1. Ti3P-type La3Ge (001), La termination above Ge (out of LaGe) and 2 La: DFT-r2SCAN work function φ 2.90 eV
2. CuNb2, film with its surfaces parallel to the (001) planes, ~9 Å thick, outermost Nb replaced by V: DFT-PBEsol work function φ 3.69 eV
3. CuPdLa (10-10) (P-6m2), Pd termination above La: DFT-r2SCAN work function φ 4.00 eV
4. AlTa3 (010) (Cmcm), 14.2-Å-thick slab: DFT-HSE06 work function φ 4.50 eV
5. sigma-phase AlTa2 (001), 4 Ta termination above Ta6Al5: DFT-r2SCAN work function φ 3.58 eV
6. NiScC2 (111) (P4/nmm), without spin polarization: DFT-r2SCAN work function φ 3.76 eV
7. Ti6ZnN4 (010) (Cmcm), 2 Ti termination above Zn: DFT-r2SCAN work function φ 4.03 eV
8. La8GeAs3Se4 (01-12) (R-3m), La4GeAsSe2 termination above La4As2Se2: r²SCAN+rVV10 work function φ 2.89 eV
9. SnTi4C2P (11-20) (P-6m2), 4.7-Å-thick slab: r²SCAN+D3(BJ)-ATM work function φ 3.89 eV
10. MnCuSb (F-43m), (110) surface, ending in half a plane of MnCuSb over MnCuSb: DFT-r2SCAN work function φ 4.41 eV
11. Fe3MgSr4O12 (211) (Im-3m), O (out of 4 O) termination above half a layer of Sr2Fe2, O, half a layer of O and Sr2MgFeO2: DFT-r2SCAN work function φ 5.07 eV
12. VGa2O4 (001) (Imma), 2 O termination above 2 V: DFT-r2SCAN work function φ 3.29 eV
13. CuHf (001) (P4/nmm): r²SCAN+D4 work function φ 4.45 eV
14. Nb2Ta3Ti (100) (Cmmm): DFT-r2SCAN work function φ 4.65 eV
15. AlRhFeTi (111) (F-43m), Fe termination above Al: DFT-r2SCAN work function φ 4.15 eV
16. VHfO4 (010) (P2/c), 10.2-Å-thick slab: DFT-PBEsol work function φ 5.04 eV
17. Pt2SrAs2 (10-2) (P2_1/c): r²SCAN+rVV10 work function φ 4.55 eV
18. MoBa3N3 (10-10) (P6_3/m), Ba termination above N: r²SCAN+rVV10 work function φ 2.42 eV
19. Ga2Mg4N (110) (I4_1/amd), 7.5-Å-thick slab: r²SCAN+D4 work function φ 3.67 eV
20. Pt6IrGe (211) (Fm-3m): DFT-r2SCAN work function φ 5.19 eV
21. AlCoTi (110) (Cmcm), 10.9-Å-thick slab: DFT-r2SCAN work function φ 3.48 eV
22. Fe3As (11-20) (P6_3/mmc): DFT-r2SCAN work function φ 4.22 eV
23. perovskite VMnO3 (010) (Pnma), O termination above V: DFT-r2SCAN work function φ 4.55 eV
24. Pt2PdTe3 (10-10) (P6_3/mmc): r²SCAN+rVV10 work function φ 4.85 eV